Computed values

Calculations on the Ba–In complex (Ba$_{Hf}$–In$_{Hf}$) in monoclinic hafnium dioxide with HSE (remark: the host may rearrange around Ba_Hf–In_Hf(-1); the host may rearrange around Ba_Hf(0)) yield an association energy for Ba$_{Hf}^{0}$ + In$_{Hf}^{-1}$ -> (Ba$_{Hf}$–In$_{Hf}$)$^{-1}$ (energy released on pairing) of 0.91 eV.
Calculations on the Ge–La complex (Ge$_{Al}$–La$_{Al}$) in sapphire (aluminium oxide) with r²SCAN (remark: some electrons of Ge_Al–La_Al(-3) may be the host's own; some electrons of Ge_Al(-3) may be the host's own) yield an association energy for Ge$_{Al}^{-3}$ + La$_{Al}^{0}$ -> (Ge$_{Al}$–La$_{Al}$)$^{-3}$ (energy released on pairing) of 0.99 eV.